Computed values

Crystal & Symmetry & Functional & Result \\
\hline
orthorhombic Ca$_{2}$CdAs$_{2}$ & Cmc2$_{1}$ & r²SCAN & unit cell volume 509.7 Å³; number of formula units Z 4 \\
cubic ScCuSn & F$\bar{4}$3m & r²SCAN & unit cell volume 237.8 Å³; number of atoms in the cell 12; volume per atom 19.82 Å³ \\